Computed values

r²SCAN run on Au4Al3 (space group I4/mmm) finished: cell volume V = 229.7 Å³, number of formula units Z = 2, volume per atom = 16.41 Å³